Computed values

Compound; Symmetry; Method; Remark; Result
cubic TiVCo₄ intermetallic; F4̄3m; DFT-PBEsol; another spin order may be lower; total spin moment per formula unit 0.67 μB
tetragonal MnRhPd₆ intermetallic; P4/mmm; DFT-PBEsol; doubtful; total magnetic moment per formula unit 0.00 μB